Calculated properties

formula; space group; theory; width of the hyperbolic region [eV]; ⟨ε_2^inter⟩ (800–2500 nm)
magnesium platinum silicide (Mg2Pt4Si3); Cmce; DFT (r2SCAN); 0.00; 37
Sr2CuAsP; Pmmn; r2SCAN+rVV10; 0.60; 5.6
intermetallic Mg3RuRh2Ga3; P-62m; DFT (r2SCAN); 0.00; 43
intermetallic Zr2Pt2Bi; P4/mbm; DFT (r2SCAN); 0.00; 51
intermetallic BaLa3Al2; Pmc2_1; DFT (r2SCAN); 0.00; 42
intermetallic MgNi2; P6_3/mmc; DFT (r2SCAN); 0.00; 44
intermetallic NiAgAl2; P4/mmm; DFT (r2SCAN); 0.00; 9.1
intermetallic La2Ga2Sn; P4/mbm; DFT (r2SCAN); 0.00; 42
Mg6PdGa; I4/mmm; DFT (r2SCAN); 0.00; 57
barium rhodium palladium germanide (Ba2RhPd3Ge4); P-4m2; DFT (r2SCAN); 0.00; 32
monoclinic V6C5; C2/m; DFT (r2SCAN); 0.00; 46
intermetallic Mg3Ag2Bi; P4/mmm; DFT (r2SCAN); 0.00; 62
intermetallic RhPt4In; C2/m; DFT (r2SCAN); 0.00; 67
platinum copper germanide (Pt14CuGe); Cmmm; DFT (r2SCAN); 0.00; 54
intermetallic ScPdSn2; P4/mmm; DFT (r2SCAN); 0.00; 29
Ni7InP2; I4/mmm; DFT (r2SCAN); 0.00; 42
rhodium gallium boride (Rh3GaB); P6_3/mmc; DFT (r2SCAN); 0.00; 34
lanthanum gallium silicide (La12GaSi5); Immm; DFT (r2SCAN); 0.00; 40
Hf3Ag5; P4/mmm; DFT (r2SCAN); 0.00; 48
samarium platinum germanide (SmPt2Ge2); P4/nmm; DFT (r2SCAN); 0.00; 32
intermetallic Ca2PtZn; P4/mmm; DFT (r2SCAN); 0.00; 20
intermetallic Ba3Mg2In9; Immm; DFT (r2SCAN); 0.00; 34
intermetallic Mg8CuIn2; Immm; DFT (r2SCAN); 0.00; 45
intermetallic La3Mg2Zn9; Immm; DFT (r2SCAN); 0.00; 46
Pd7SbAs2; I4/mmm; DFT (r2SCAN); 0.08; 42
intermetallic TiPd4Pt; C2/m; DFT (r2SCAN); 0.00; 55
InHF; C2/m; r2SCAN+rVV10; 1.61; 9.7
intermetallic Hf3Cu4Zn2; C2/m; DFT (r2SCAN); 0.00; 34
lanthanum nickel phosphide (LaNi8P2); C2/m; DFT (r2SCAN); 0.00; 47
potassium americium sulfide (KAmS2); R-3m; r2SCAN+rVV10; 0.15; 1.8
BiSn2S4; R-3m; r2SCAN+rVV10; 0.00; 5.4
calcium palladium phosphide (CaPd2P); Cmcm; DFT (r2SCAN); 0.00; 23